DFT results

1L-gallium germanium telluride/1L-molybdenum diselenide; r²SCAN+rVV10; E_bind: 14.8 meV Å⁻²; interface spacing: 3.67 angstrom; interface dipole energy: -0.0919 eV
WSeS on ZrSSe; r²SCAN+rVV10; E_bind: 15.6 meV Å⁻²; interface spacing: 3.36 angstrom; interface dipole energy: -0.0533 eV
1L-SiH/1L-MoTeS; r²SCAN+rVV10; E_bind: 9.92 meV Å⁻²; interface spacing: 2.65 angstrom; interface dipole energy: -0.0588 eV
1L-bismuth telluride/1L-phosphorene; r²SCAN+rVV10; E_bind: 16.66 meV Å⁻²; interface spacing: 3.479 angstrom; interface dipole energy: -0.046 eV
PbFI on MoTe2; r²SCAN+rVV10; E_bind: 12.67 meV Å⁻²; interface spacing: 3.867 angstrom
1L-hafnium diselenide/1L-platinum disulfide; r²SCAN+rVV10; E_bind: 14.43 meV Å⁻²; interface spacing: 3.373 angstrom; interface dipole energy: -0.018 eV
1L-Mo0.75W0.25Se2/1L-germanium selenide; r²SCAN+rVV10; E_bind: 20.1 meV Å⁻²; interface spacing: 3.35 angstrom; interface dipole energy: -0.00625 eV
1L-palladium diselenide/1L-MoTeS; r²SCAN+rVV10; E_bind: 16.29 meV Å⁻²; interface spacing: 3.212 angstrom; interface dipole energy: -0.101 eV
ZrSeS on ZrSe2; r²SCAN+rVV10; E_bind: 13.6 meV Å⁻²; interface spacing: 3.36 angstrom; interface dipole energy: -0.000706 eV
1L-indium monoselenide/1L-cadmium iodide; r²SCAN+rVV10; E_bind: 10.25 meV Å⁻²; interface spacing: 3.668 angstrom; interface dipole energy: 0.061 eV
1L-MgPSe3/1L-indium monoselenide; r²SCAN+rVV10; E_bind: 11.54 meV Å⁻²; interface spacing: 3.521 angstrom; interface dipole energy: -0.05 eV
1L-tungsten diselenide/1L-WSi2N4; r²SCAN+rVV10; E_bind: 19.37 meV Å⁻²; interface spacing: 3.41 angstrom; interface dipole energy: 0.131 eV